crystal	space group	theory	remark	result
triclinic Ag4TeO5	P-1	r²SCAN	-	volume of the conventional unit cell (Z = 2) 277.2 Å³
monoclinic Sb2SiS5	C2/c	r2SCAN+rVV10	-	cell volume 888.3 Å³; number of formula units Z 4
monoclinic CsSnCl3	P21/c	PET-MAD-S 1.6+D3(BJ) (machine-learned potential)	doubtful: it relaxed to a cell whose proportions differ from the given one's by over 8%	volume of the conventional unit cell (Z = 4) 673.7 Å³
B27 TiSi	-	r²SCAN	-	unit-cell volume 118.1 Å³; number of atoms in the cell 8
trigonal Ga4NP3	P3m1	r²SCAN	-	cell volume 143.7 Å³; number of formula units Z 1
tetragonal Fe4Pt4Ni5	I4/m	r²SCAN	-	cell volume 330.0 Å³; number of formula units Z 2
orthorhombic B3As2Sb	Imm2	TM	-	conventional cell volume (Z = 2) 177.7 Å³; volume per atom 14.81 Å³
tetragonal Fe9PtPd2	P4/mmm	EAM (force field)	-	unit cell volume (Z = 1) 149.1 Å³
orthorhombic YF3	-	r2SCAN0	-	unit cell volume 188.8 Å³; number of formula units Z 4
chalcopyrite AgAlS2	-	AM05	-	unit cell volume (Z = 4) 333.3 Å³
monoclinic Pt2Ni2SiGe3	Pm	PET-OMat-S (machine-learned potential)	-	volume of the unit cell 119.3 Å³; number of atoms in the cell 8
rhombohedral LaRu12B6	R-3m	GGA-PBEsol	-	conventional cell volume (hexagonal axes, Z = 3) 701.0 Å³
rhombohedral NiPd	R-3m	r²SCAN	-	conventional cell volume (hexagonal axes, Z = 3) 79.00 Å³
tetragonal Li2AgSn2	I41/amd	r²SCAN	-	unit cell volume 431.0 Å³; number of formula units Z 4
La4SnS3	I4/mmm	rev-vdW-DF2	-	unit-cell volume 449.0 Å³; number of formula units Z 2
tetragonal Ge4SeTe3	P4/mmm	GGA-PBEsol	-	cell volume V 197.0 Å³; number of formula units Z 1
Pt2CuLi	Pmmm	TM	-	unit-cell volume (4 atoms) 52.72 Å³
Zr4Zn2S	Fd-3m	r²SCAN	-	unit cell volume (112 atoms) 2193 Å³
Mg2PdPt	I4/mmm	revTPSS	-	unit cell volume 123.8 Å³; number of atoms in the cell 8
monoclinic ScO2	C2/m	r²SCAN	-	conventional cell volume (Z = 4) 126.5 Å³
hexagonal V4InGaC2	P-6m2	r2SCAN+D3(BJ)-ATM	-	unit-cell volume 99.13 Å³; number of atoms in the cell 8; volume per atom 12.39 Å³
trigonal Zr3TiBi4	P3m1	HSE	-	unit cell volume (8 atoms) 203.7 Å³
monoclinic Pt2SSe3	Cm	r2SCAN+D3(BJ)	-	unit cell volume 245.2 Å³; number of formula units Z 2
hexagonal Nd3Mn11B4	P6/mmm	GGA-PBE	-	cell volume V (Z = 1) 243.5 Å³